Computed values

MoF5 in C2/m by r2SCAN+U+rVV10 => band-gap shift per unit pressure -43.9 meV/GPa, calculated band gap volume deformation potential 0.75 eV, calculated direct band gap deformation potential ∂E_g,dir/∂ln V 0.76 eV, d(log moment)/d(log volume) 0.02, incompressibility K 17.2 GPa
TmNi4P2 in P4_2/mnm by DFT-r2SCAN => ρλ along the worst axis 19.5 ×10⁻¹⁶ Ω m²
FeAl2SnO6 in P1 by r2SCAN+U => band-gap shift per unit pressure 5.0 meV/GPa, calculated band gap volume deformation potential -0.99 eV, calculated direct band gap deformation potential ∂E_g,dir/∂ln V -1.05 eV, d(log moment)/d(log volume) 0.02, incompressibility K 199 GPa
V4NiGa (100) surface in Cmmm, 5.9-Å-thick slab by DFT (LDA) => calculated bandgap 0.00 eV
Sc3Ni2Al7 in R-3m by DFT-r2SCAN => formation energy -0.57 eV atom⁻¹
GdB6 in Pm-3m by r2SCAN0 => formation energy -0.48 eV atom⁻¹
Au2F5 in C2/c by DFT-r2SCAN => average Bader volume of Au 18.3 Å^3, average Bader volume of F 14.1 Å^3
La4CS2 in Cmmm by SevenNet-l3i5 (machine-learned potential) => modulus of rigidity (Hill average) 26.04 GPa, E_Hill 67.57 GPa, Poisson's ratio (Voigt–Reuss–Hill average) 0.298, polycrystalline longitudinal sound velocity 4.119 km/s, transverse elastic wave velocity in the polycrystal 2.211 km/s, Debye temperature from elastic constants 241.7 K
Na3LiI4 in Cmmm by r2SCAN+rVV10 => m_e*[100] 0.29 m_0, electron mass parallel to the b-axis 0.30 m_0, effective mass of electrons along the crystallographic c axis 0.30 m_0
a-GaInZnOx (Ga:In:Zn = 47:31:22) by r2SCAN with HSE06's shift (remark: a learned potential made the glass) => n(633 nm) 1.996
Sr6CuBi2 in P-62m by r2SCAN+rVV10 => 11 component of the elastic stiffness tensor in Voigt notation 48.8 GPa, 12 component of the elastic stiffness tensor in Voigt notation 17.7 GPa, 13 component of the elastic stiffness tensor in Voigt notation 16.5 GPa, 33 component of the elastic stiffness tensor in Voigt notation 45.2 GPa, 44 component of the elastic stiffness tensor in Voigt notation 19.7 GPa
PbGeO4 in P2/c by DFT-HSE06 => calculated bandgap 1.60 eV
Y5Al4 in C2/m by DFT-r2SCAN => μ_0M 0.064 T, DOS spin polarization at E_F 24 %
Ca3MgCu3 in Cmcm by DFT-r2SCAN (remark: metallic, and in good metals electrons carry most of the heat) => B/G 2.43, longitudinal acoustic velocity 4.33 km/s, shear sound velocity 2.24 km/s, average sound speed v_avg 2.50 km/s, Debye temperature (Θ_D) 261 K, minimum lattice thermal conductivity 0.60 W m⁻¹ K⁻¹
BaZnAsF in P4/nmm, fluorine on the arsenic site by DFT-HSE06 (remark: further charges may be stable) => transition level ε(2+/0) measured from the VBM 0.53 eV, transition level ε(2+/0) measured down from the CBM 0.47 eV
Ca3Al2As4 in Pnnm by DFT-r2SCAN => high-frequency edge of the phonon DOS 372 cm-1, highest long-wavelength LO phonon frequency ω_LO 368 cm-1, centroid of the phonon DOS 186 cm-1, Debye temperature from the mean phonon frequency 358 K, largest gap in the phonon spectrum 0 cm-1, zero-point energy (ZPE) 34.7 meV atom⁻¹